- orthorhombic V₂MoO₈(010)/orthorhombic Zn₂SnO₄(001) [spinel (100)]: r2SCAN+rVV10 work of separation 1.12 J/m², shortest distance across 1.68 Å
- tetragonal BaAl₂Te₄(100)/rhombohedral AgInO₂(011̄2): r2SCAN+rVV10 work of separation 0.44 J/m², shortest distance across 2.77 Å, interface dipole 0.54 eV
- P21/c MoO2(100) on P63/mmc InGaO3(0001): r2SCAN+rVV10 (remark: this method failed a lab check: work of separation) work of separation 1.52 J/m²
- orthorhombic ZrSi₂(001)/monoclinic Pt₃Si(111̄): r2SCAN+rVV10 work of separation 3.50 J/m², shortest distance across 2.30 Å, contact potential -1.00 eV